At the DFT (r2SCAN) level, interstitial O (O_i) diffusion in WC-type TaN (remark: In r2SCAN a form with the displaced host atom further from the guest, or the host further rearranged, lies up to 2.0 eV below the lowest compact form) shows a migration energy (Em) parallel to [0 0 1] of 4.17 eV and an upper limit on E_mig for 3D diffusion of 5.05 eV.

At the DFT (r2SCAN) level, interstitial Ar (Ar_i) diffusion in orthorhombic YF3 (neutral charge state) (remark: In r2SCAN another form that isn't compact lies up to 0.2 eV below the one that the barrier counts from) shows a migration energy (Em) parallel to [0 1 0] of 0.31 eV and an upper limit on E_mig for 3D diffusion of 0.98 eV.

At the RPA+ on r2SCAN's orbitals level, interstitial Ga (Ga_i) diffusion in monoclinic ZrO2 (1+ charge state) (remark: this method missed its lab check) shows an energy barrier to migration along [1 0 1] of 2.73 eV.

At the HSE06 on a learned potential's paths level, Pb migration by the vacancy mechanism in PbSeO3 (P21/m) (charge: 2, path: the easiest) shows a diffusion energy barrier of 1.23 eV.

According to DFT (r2SCAN), interstitial As (As_i) diffusion in ZnTe (1+ charge state) (remark: this method missed its lab check) has a migration energy for three-dimensional diffusion of 0.73 eV.

At the DFT (r2SCAN) level, interstitial Cu (Cu_i) diffusion in rhombohedral LiTaO3 (1+ charge state) shows a migration energy in the (0 0 1) plane of 0.69 eV and an upper limit on E_mig for 3D diffusion of 1.36 eV.

At the r2SCAN on a learned potential's paths level, Ba diffusion via vacancies in witherite (BaCO3) (Pnma, No. 62) (ion charge: 2, path: the easiest) shows a diffusion energy barrier of 1.07 eV.

At the HSE06 on a learned potential's paths level, Zn diffusion via vacancies in beta-ZnP2 (ion charge: 2, path: the easiest) shows a diffusion energy barrier of 1.58 eV.

At the hybrid DFT (HSE06) level, interstitial Br (Br_i) diffusion in zinc-blende BAs (1- charge state) shows a migration barrier in all three dimensions of 1.11 eV.

At the hybrid DFT (HSE06) level, interstitial Cr (Cr_i) diffusion in monoclinic HfO2 (3+ charge state, unpaired electrons: 3) shows a migration energy (Em) parallel to [1 0 1] of 2.55 eV.

At the RPA+ on r2SCAN's orbitals level, interstitial Al (Al_i) diffusion in zinc-blende BN (3+ charge state) (remark: this method missed its lab check) shows a migration energy for three-dimensional diffusion of 2.67 eV.

According to RPA+ on HSE06's orbitals, interstitial H (H_i) diffusion in fluorite-type CaF2 (1- charge state) (remark: this method missed its lab check) has a migration energy for three-dimensional diffusion of 0.63 eV.

At the CCSD(T) embedded in RPA+ level, interstitial Li (Li_i) diffusion in zircon-type ZrSiO4 (1+ charge state) (remark: this method missed its lab check) shows an energy barrier to migration along [0 0 1] of 0.08 eV.

According to HSE06 on a learned potential's paths, Ca diffusion via vacancies in CaO (ion charge: 2, path: the easiest) has a diffusion energy barrier of 1.97 eV.

When Ti (β, Im-3m) is measured, the activation energy of diffusion is 3.209 eV (for Ta, above about 1200 C, radioactive tracer). According to DFT (r2SCAN), migration of the Ta_Ti–V_Ti pair in hcp Ti has a migration barrier in all three dimensions of 0.59 eV, a highest TS energy among impurity hops of 0.59 eV, a Qd of 2.87 eV, a vacancy formation energy (VFE) of 2.34 eV and a solute-vacancy binding energy (positive = attractive) of 0.07 eV.

According to DFT (r2SCAN), interstitial Pd (Pd_i) diffusion in wurtzite BeO (neutral charge state) has a migration energy in the (0 0 1) plane of 0.60 eV and an upper limit on E_mig for 3D diffusion of 1.17 eV.

At the DFT (r2SCAN) level, Ca migration by the interstitial mechanism in SnO2 (P42/mnm) (rutile, charge +2) shows a migration energy (Em) parallel to [0 0 1] of 0.21 eV and an upper limit on E_mig for 3D diffusion of 1.86 eV.

At the CCSD(T) embedded in RPA+ level, interstitial Li (Li_i) diffusion in bixbyite In2O3 (1+ charge state) (remark: this method missed its lab check) shows a migration energy for three-dimensional diffusion of 0.47 eV.

According to DFT (r2SCAN), migration of the Cl_O–V_O pair in rutile GeO2 (1+ charge state) has a migration barrier in all three dimensions of 4.49 eV and a highest TS energy among impurity hops of 3.13 eV.

According to DFT (r2SCAN), Fe migration by the interstitial mechanism in Ga2O3 (C2/m) (β-phase, charge +3, unpaired electrons: 5) has a migration energy (Em) parallel to [0 1 0] of 0.69 eV, an Em in the (1 0 0) plane (upper bound) of 1.06 eV and an upper limit on E_mig for 3D diffusion of 1.08 eV.

According to hybrid DFT (HSE06), interstitial B (B_i) diffusion in GaP (1- charge state) has a migration barrier in all three dimensions of 0.91 eV.

At the DFT (r2SCAN) level, Ni migration by the vacancy mechanism in Ta (Im-3m) (bcc, on Ta's site, paired with a vacancy of Ta) shows a migration barrier in all three dimensions of 1.50 eV, a highest TS energy among impurity hops of 1.50 eV, a Qd of 4.16 eV, a vacancy formation energy (VFE) of 3.05 eV and a solute-vacancy binding energy (positive = attractive) of 0.38 eV.

At the RPA+ on r2SCAN's orbitals level, interstitial Fe (Fe_i) diffusion in tetragonal SnO (1+ charge state, unpaired electrons: 3) (remark: this method missed its lab check) shows a diffusion barrier in the (0 0 1) plane of 0.47 eV.

According to DFT (r2SCAN), interstitial H (H_i) diffusion in Rh has a migration barrier in all three dimensions of 0.37 eV.

According to HSE06 on a learned potential's paths, interstitial La (La_i) diffusion in cubic La3YO6 (Ia-3, No. 206) (ion charge: 3, path: the easiest) has a diffusion energy barrier of 1.04 eV.

According to hybrid DFT (HSE06), interstitial He (He_i) diffusion in ZnO (neutral charge state) has a migration energy (Em) parallel to [0 0 1] of 0.93 eV.

At the HSE06 on a learned potential's paths level, Pb migration by the vacancy mechanism in β-PbO (Pbcm) (charge: 2, path: the easiest) shows a diffusion energy barrier of 0.46 eV.

At the HSE06 on a learned potential's paths level, Zr migration by the interstitial mechanism in ZrGeO4 (I41/a) (charge: 4, path: the easiest) shows a diffusion energy barrier of 3.26 eV.

At the RPA+ on HSE06's orbitals level, migration of the Al_Ga–V_Ga pair in GaAs (3- charge state) (remark: this method missed its lab check) shows a migration energy for three-dimensional diffusion of 2.04 eV.

At the RPA+ on r2SCAN's orbitals level, interstitial Ar (Ar_i) diffusion in θ-Al2O3 (neutral charge state) (remark: this method missed its lab check) shows an energy barrier to migration along [0 1 0] of 0.36 eV.

At the hybrid DFT (HSE06) level, H migration by the interstitial mechanism in AlAs (zinc-blende, charge +1) shows a migration energy for three-dimensional diffusion of 0.55 eV.

At the r2SCAN on a learned potential's paths level, As diffusion via vacancies in monoclinic TaAs2 (C2/m, No. 12) (path: the easiest) shows a diffusion energy barrier of 0.84 eV.